DFT results

Formula & Space group & Method & Result \\
\hline
HfNb4SnC4 & R3m & PBEsol, Reuss's bound at 300 K & Reuss bulk modulus at 300 K by PBEsol 220 GPa \\
TiW3 & P4/mmm, No. 123 & r2SCAN meta-GGA & density 15.71 g/cm³; cohesive energy 7.17 eV/atom; states at Fermi level 0.67 per eV per atom \\